Computed values

TaSc3O7 (space group C222_1) by r2SCAN → distance between the nearest tantalum and oxygen atoms 1.89 Å, distance between the nearest scandium and oxygen atoms 2.05 Å
Sb(0001)/SiO2(110) (rutile structure) by r2SCAN+rVV10 with HSE06 band edges → n-type SBH 3.00 eV